Calculated properties

Formula & Theory & Remark & Phonon contribution to the entropy at room temperature [k_B per atom] & ZPVE [meV/atom] \\
\hline
melt-quenched amorphous ZrAlTaOx (Zr:Al:Ta = 47:29:24) & r2SCAN+rVV10 & a learned potential made the glass & 2.10 & 75.3 \\
melt-quenched amorphous Si0.634B0.085C0.28:H (18 at.% H, 1.902 g/cc) & r2SCAN+rVV10 & a learned potential made the glass & 1.66 & 111 \\
melt-quenched amorphous ZnSnAlInOx (Zn:Sn:Al:In = 40:23:21:16) & r2SCAN+rVV10 & a learned potential made the glass & 2.41 & 68.0 \\
melt-quenched amorphous TiNbLuOx (Ti:Nb:Lu = 62:24:14) & r2SCAN+rVV10 & a learned potential made the glass & 2.20 & 72.5 \\
a-Zr–Hf–P (53 at.% Zr, 34 at.% Hf and 13 at.% P) & r2SCAN & a learned potential made the glass; some cells are partly ordered & 4.61 & 26.9 \\
melt-quenched amorphous SiN (atomic ratio Si:N = 81:19, 2.289 g/cc) & r2SCAN+rVV10 & a learned potential made the glass & 2.14 & 71.2 \\
melt-quenched amorphous tin silicon oxide (Si/(Sn+Si) = 0.29) & r2SCAN+rVV10 & a learned potential made the glass & 2.20 & 78.9 \\
melt-quenched amorphous Ge–Te–S (8 at.% Ge, 42 at.% Te and 50 at.% S) & r2SCAN+rVV10 & a learned potential made the glass & 4.82 & 30.7 \\
melt-quenched amorphous Si-Al-Hf-O-N (cation ratio Si:Al:Hf = 40:31:29, N/(N+O) = 0.5) & r2SCAN+rVV10 & a learned potential made the glass & 1.76 & 92.0 \\
melt-quenched amorphous Sb–Se (17 at.% Sb and 83 at.% Se) & r2SCAN+rVV10 & - & 5.42 & 22.9 \\
a-W–Al (78 at.% W and 22 at.% Al) & r2SCAN & a learned potential made the glass; some cells are partly ordered & 4.15 & 31.9 \\
melt-quenched amorphous SiKBOx (Si:K:B = 54:30:16) & r2SCAN+rVV10 & a learned potential made the glass & 2.18 & 95.4 \\
melt-quenched amorphous aluminum hafnium strontium oxide (Hf/(Al+Hf+Sr) = 0.17, Sr/(Al+Hf+Sr) = 0.06) & r2SCAN+rVV10 & a learned potential made the glass & 1.82 & 84.4 \\
melt-quenched amorphous Hf-La-Si-O-N (cation ratio Hf:La:Si = 74:17:9, N/(N+O) = 0.3) & r2SCAN+rVV10 & a learned potential made the glass & 2.54 & 68.0 \\
melt-quenched amorphous Ga–Ge–As–Se (6 at.% Ga, 14 at.% Ge, 18 at.% As and 62 at.% Se) & r2SCAN+rVV10 & a learned potential made the glass & 4.82 & 27.7 \\
melt-quenched amorphous ZrLaSiYOx (Zr:La:Si:Y = 39:22:20:19) & r2SCAN+rVV10 & a learned potential made the glass & 2.38 & 70.4 \\